Calculated properties

TiReFe₄ (F4̄3m) / GGA-PBEsol (remark: another spin order may be lower) / magnetic moment: 4.18 μB per formula unit
BaMnWO₆ (P312) / HSE / magnetic moment: 3.00 μB per formula unit
K₅Th₂F₁₃ (Cmc2₁) / r²SCAN / magnetic moment: 0.00 μB per formula unit
CsRb₂NiF₆ (R3̄) / r²SCAN (remark: another spin order may be lower) / magnetic moment: 1.0 μB per formula unit
Cr₂GaGe (P4/mmm) / r²SCAN / magnetic moment: 0.00 μB per formula unit
NaTi3F10 (Fdd2) / r2SCAN+U / magnetic moment: 3.00 μB per formula unit
PaPd2Bi (Fm-3m) / r²SCAN (remark: the magnetic order is undecided) / magnetic moment: 0.00 μB per formula unit
Ni₆AlSi (P4/mmm) / r2SCAN+rVV10 / magnetic moment: 1.22 μB per formula unit
YHfAu₆ (P2₁/m) / r²SCAN / magnetic moment: 0.00 μB per formula unit
Mg₂AsN₃ (Cmc2₁) / r²SCAN / magnetic moment: 0.00 μB per formula unit
Ti₂SiC MAX phase / r²SCAN / magnetic moment: 0.00 μB per formula unit
Cs₄Mn₃InCl₁₂ (Im3̄m) / r2SCAN+U+rVV10 / magnetic moment: 0.00 μB per formula unit